Simulation summary

I-42d CuInS2(101) on Cmcm Gd3NbO7(111) by r2SCAN+rVV10 with HSE06 band edges (remark: 4f levels left out) => valence offset (film less substrate) 1.47 eV, conduction offset (film less substrate) -1.60 eV